Simulation summary

crystal	symmetry	system	method	remark	result	expt.
(110)-oriented AlN surface	F-43m, no. 216	-	r2SCAN+rVV10	-	surface ionization potential (IP) 5.85 eV	AlN (P63mc): surface ionisation energy = 9.5 eV (air-exposed epitaxial film, unchanged after sputter and anneal, synchrotron ARUPS)
Mg3H2Cl4	I4/mmm	(100) surface, 10.9 Å film	revPBE+D3(BJ)	-	surface ionization potential (IP) 7.58 eV	-
(110)-oriented SnGe surface	F-43m, no. 216	4.3 Å film, hydrogen-capped	r²SCAN	-	surface ionization potential (IP) 5.04 eV	-
Ga2SSe	-	2D sheet	r2SCAN+D3(BJ)	doubtful	ionization potential (IP) 6.41 eV	-